DFT results

* CN₃Ti₄ in Pm-3m: r²SCAN λ at the reflectance dip 490 nm, reflectance R(λ_dip) 23 %
* AlB₁₀Mg₄ in P6/mmm: r²SCAN λ at the reflectance dip 540 nm, reflectance R(λ_dip) 40 %
* AlCu₂InNi₂Ti₂ in P-4m2: r²SCAN λ at the reflectance dip 440 nm, reflectance R(λ_dip) 42 %
* CaPt2In in P63/mmc: r²SCAN λ at the reflectance dip 560 nm, reflectance R(λ_dip) 49 %
* BaCa₅Zn₆ in Cmmm: r²SCAN λ at the reflectance dip 630 nm, reflectance R(λ_dip) 56 %
* GaSc₂Si in P2₁/m: r²SCAN λ at the reflectance dip 660 nm, reflectance R(λ_dip) 41 %
* MnRu₂V₃ in P4/mmm: r²SCAN λ at the reflectance dip 740 nm, reflectance R(λ_dip) 56 %
* La₄PS₃ in I4/mmm: r2SCAN+rVV10 λ at the reflectance dip 590 nm, reflectance R(λ_dip) 8 %
* TiTa3Nb3 in P21/m: r²SCAN λ at the reflectance dip 560 nm, reflectance R(λ_dip) 45 %
* CNi₆Sc₂ in Fm-3m: r²SCAN λ at the reflectance dip 520 nm, reflectance R(λ_dip) 47 %
* Au₆Sc₂Zn in P4₂/mnm: r²SCAN λ at the reflectance dip 410 nm, reflectance R(λ_dip) 38 %
* AuHf₄N₂P in P-6m2: r²SCAN λ at the reflectance dip 390 nm, reflectance R(λ_dip) 38 %